1. Ca2Rh2GeSi [P4mm]: r2SCAN bare intraband plasma frequency ħω_p 3.73 eV, lowest of the three principal unscreened plasma energies 3.58 eV, energy of the lowest-lying plasmon 14.21 eV, solar absorptance α$_s$ (opaque) 50 %, light transmittance τ$_v$ of a 10 nm layer 29 %, energy width ΔE of the hyperbolic window 0.00 eV
2. C$_3$H$_3$BrN$_2$O$_3$ [P2$_1$/m, #11]: rVV10 m$_e$* 4.12 mₑ
3. NiPt$_3$ [Pmmm, #47], on the lattice of NiCu3: PBEsol (remark: without LO-TO splitting) highest Γ-point phonon frequency 366 cm^-1
4. LaPd$_2$Al [Pnma, #62]: r2SCAN plasma frequency 2.66 eV, RMS Fermi velocity 3.40 ×10⁵ m/s, product of electrical resistivity ρ and carrier mean free path λ 25.6 ×10⁻¹⁶ Ω m², ω$_p$,min 2.53 eV, Drude plasma energy (maximum over directions) 2.82 eV, ρ$_{0λ}$ along the best axis 22.9 ×10⁻¹⁶ Ω m²
5. Au$_3$InBi [P3m1, #156], +3% biaxial strain in the (0001) plane: PBEsol (remark: doubtful) elastic strain energy 14.85 meV per atom
6. Cmcm CaSO4(001) on I4/mmm Li2CN2(101): r2SCAN+rVV10 with HSE06 band edges VBO (CaSO$_4$ − Li$_2$CN$_2$) -2.50 eV, CBO (CaSO$_4$ − Li$_2$CN$_2$) 0.80 eV
7. ordered Mg$_{0.5}$Zn$_{0.5}$Se [R3m, #160], vacancy on the magnesium sublattice: r2SCAN+rVV10 with HSE06 band edges FWHM at 300 K of the luminescence from electron capture by a centre of charge -1 0.37 eV
8. Na$_2$AcYS$_4$ [P2/m, #10], at 3 GPa: PBEsol frequency of the lowest Γ-point optical mode (negative values denote imaginary frequencies) 59.54 cm^-1
9. Tl$_2$Mn$_3$Cl$_8$ [C2/m, #12]: r2SCAN+U+rVV10 shifted to the HSE06 gap absorption threshold for vertical transitions at α = 1 μm⁻¹ 4.90 eV, theoretical offset of the absorption onset above the band gap 0.14 eV, absorption threshold for vertical transitions at α = 10 μm⁻¹ 5.19 eV, direct absorption coefficient at 589 nm 0.00 per μm, photovoltaic efficiency limit of a 0.5 μm film from direct optical transitions 0.0 %
10. NaTlAu$_2$Te$_2$ [P$\bar{3}$m1, #164]: r2SCAN+rVV10 tellurium 5s band centre (filled states only, Fermi level at zero) -12.07 eV, tellurium 5p occupation number per atom 4.6, tellurium 5p band centre (filled states only, Fermi level at zero) -3.46 eV
11. AlB5N6 [P3m1], at 3 GPa: GW (G₀W₀@PBE) theoretical bandgap energy 4.69 eV
12. ScMgGe [P-62m]: r2SCAN bare intraband plasma frequency ħω_p 1.64 eV, lowest of the three principal unscreened plasma energies 1.49 eV, energy of the lowest-lying plasmon 14.82 eV, solar absorptance α$_s$ (opaque) 52 %, light transmittance τ$_v$ of a 10 nm layer 19 %, energy width ΔE of the hyperbolic window 0.00 eV